Calculations on GePt3 in I4/mcm, tetragonal with r²SCAN yield an electrons per atom (filled shells, Pt 5d) of 9.0, a band centre from the Fermi level (filled shells, Pt 5d) of -3.61 eV, an electrons per atom (filled shells, Ge 4s) of 1.5, a band centre from the Fermi level (filled shells, Ge 4s) of -9.71 eV, an electrons per atom (filled shells, Ge 4p) of 2.6 and a band centre from the Fermi level (filled shells, Ge 4p) of -5.66 eV.
Calculations on LiNbIrTl in F-43m with r²SCAN yield a formation energy of -0.26 eV/atom.
With r2SCAN shifted to the HSE06 gap, we obtain for F2HgO2Pb2 in C2/m, monoclinic an onset of direct absorption at 1 per μm of 3.84 eV, a calculated onset above band gap of 0.24 eV, an onset of direct absorption at 10 per μm of 4.29 eV, a direct absorption at 589 nm of 0.00 per μm and an efficiency of an ideal solar cell 0.5 μm thick by direct absorption of 0.2 %.
Calculations on the (01-1) facet of C14H14CuN4O8 in P-1, triclinic (H termination above H (out of CH), C (out of CH), O, H (out of CH), CN, C (out of CH) and CH, from the bulk band edges) with HSE06 yield a surface ionization energy of 5.95 eV.
Calculations on Cu2InLa3 in P4/mmm, tetragonal with r²SCAN yield an absorption of a small sphere in water (400 to 700 nm) of 20 μm²/μm³ and an absorption of a small sphere in water (700 to 1350 nm) of 6.1 μm²/μm³.
Calculations on CdN3O6Rb in R3, rhombohedral with r²SCAN yield an electronic permittivity of 2.76, an ionic permittivity of 3.45, a refractive index of 1.66, a birefringence of 0.003, a reflectance below the gap of 0.062 and an electronic polarisability of 13.6 Å³ per formula unit.
With r²SCAN, we obtain for a pair made of a substitutional N impurity at the Se site and a Se-site vacancy in 2H-Se2W a transition level above valence band (+1/0) of 0.35 eV and a transition level above valence band (0/-1) of 0.74 eV.
Calculations on CoCu3Ni in Cm, monoclinic with r²SCAN yield a formation energy of 0.04 eV/atom.
Calculations on PbS2Tl2 in P-3m1, trigonal with r2SCAN+rVV10 yield an electrons per atom (filled shells, Tl 6s) of 1.7, a band centre from the Fermi level (filled shells, Tl 6s) of -5.50 eV, an electrons per atom (filled shells, Tl 6p) of 1.1, an electrons per atom (filled shells, Pb 6s) of 1.9, a band centre from the Fermi level (filled shells, Pb 6s) of -7.63 eV and an electrons per atom (filled shells, Pb 6p) of 1.5.
With r2SCAN+U+rVV10, we obtain for Br5MnNa in P-1, triclinic a mean Bader basin volume (Na) of 10.2 Å³, a mean Bader basin volume (Mn) of 10.3 Å³ and a mean Bader basin volume (Br) of 34.4 Å³.
With vdW-DF3-opt1, we obtain for the (0001) facet of Pd3Pt2Y in R-3m, rhombohedral (thickness t = 21.1 Å) (remark: doubtful: it includes the strain energy of another functional's geometry) a surface energy of 1.73 J/m2.
Calculations on AgCo4CuNi6 in I4/mmm, tetragonal with PBEsol+DMFT yield a largest lasting moment of a d shell in the paramagnet of 1.179 μB, a largest instantaneous moment of a d shell of 1.722 μB and a mass enhancement of the quasiparticles of 2.739.
With HSE06, as a correction to r2SCAN+rVV10, we obtain for the (0001) facet of As2Ga2O7Sr in R32, rhombohedral (atoms: as cut) a surface ionisation energy by HSE06 of 2.57 eV and a surface electron affinity by HSE06 of -2.82 eV.
With r²SCAN, we obtain for Mn2AlC in P63/mmc a plasma frequency of 2.75 eV, a rms Fermi velocity of 3.16 ×10⁵ m/s, a resistivity times mean free path of 22.5 ×10⁻¹⁶ Ω m², a lowest plasma frequency of 2.10 eV, a highest plasma frequency of 3.03 eV and a resistivity times mean free path along best axis of 20.5 ×10⁻¹⁶ Ω m².
With r2SCAN+rVV10, we obtain for Ni2SnTe3 in P-3m1, trigonal a states at the Fermi level per eV per atom of its element (Ni 3d) of 0.61, a states at the Fermi level per eV per atom of its element (Sn 5s) of 0.070, a states at the Fermi level per eV per atom of its element (Sn 5p) of 0.67, a states at the Fermi level per eV per atom of its element (Te 5s) of 0.042 and a states at the Fermi level per eV per atom of its element (Te 5p) of 0.45.
With r2SCAN+SOC, we obtain for BaGeS3 in P21/c, monoclinic a valence spin splitting of 0.00 meV, a valence spin splitting coefficient α of 0.00 eV Å, a conduction spin splitting of 0.00 meV and a conduction spin splitting coefficient α of 0.00 eV Å.